Compound & Space group & Method & Result \\
\hline
ZrTiBi & P4/nmm & r²SCAN & ⟨μ_spin(Ti)⟩ including induced moments 0.36 Bohr magnetons \\
NiAlCrO4 & P41 & r²SCAN & ⟨μ_spin(Ni)⟩ including induced moments 1.92 Bohr magnetons; ⟨μ_spin(Cr)⟩ including induced moments 2.92 Bohr magnetons \\
Ca2FeVO6 & P21/c & r²SCAN & ⟨μ_spin(Fe)⟩ including induced moments 4.92 Bohr magnetons \\
Rb2KNiF6 & I4/mmm & r2SCAN+U & ⟨μ_spin(Ni)⟩ including induced moments 1 Bohr magnetons \\